HfTi2Te (Pnma, orthorhombic)
functional: r2SCAN
conventional cell volume (16 atoms): 314.2 Å³

rocksalt PbS
functional: WC
conventional cell volume: 206.1 Å³
number of formula units Z: 4

LaScCu2 (P4/mmm, tetragonal)
functional: PET-OMat-S (machine-learned potential)
conventional cell volume: 81.56 Å³
number of formula units Z: 1

MnAg3Pt5 (Imm2, orthorhombic)
functional: PBEsol
conventional cell volume: 274.9 Å³
number of atoms in the cell: 18
volume per atom: 15.27 Å³

AmO2 (I41/amd)
functional: r2SCAN
conventional cell volume: 203.8 Å³
number of atoms in the cell: 12

RhCo3Ag (R3m, rhombohedral)
functional: r2SCAN
conventional cell volume (hexagonal axes): 194.4 Å³
number of atoms in the cell: 15

YPtZn (Pnma, orthorhombic)
functional: r2SCAN
conventional cell volume: 232.4 Å³
number of atoms in the cell: 12
volume per atom: 19.37 Å³

La6Co2Pd (P-31m, trigonal)
functional: PET-OMat-S (machine-learned potential)
conventional cell volume: 293.5 Å³
number of formula units Z: 1
volume per atom: 32.61 Å³

LiCuGa2Se4 (I-42m, tetragonal)
functional: OFR2
conventional cell volume (16 atoms): 349.5 Å³

Zr8C5N3 (R-3m)
functional: r2SCAN
conventional cell volume (hexagonal axes, 48 atoms): 609.6 Å³

NaTlAg3Bi3Cr16O56 (I4, tetragonal)
functional: r2SCAN
conventional cell volume: 2328 Å³
number of atoms in the cell: 160
volume per atom: 14.55 Å³

Ca4AsS2Cl (I4/mmm)
functional: HSE06
conventional cell volume (16 atoms): 392.3 Å³
volume per atom: 24.52 Å³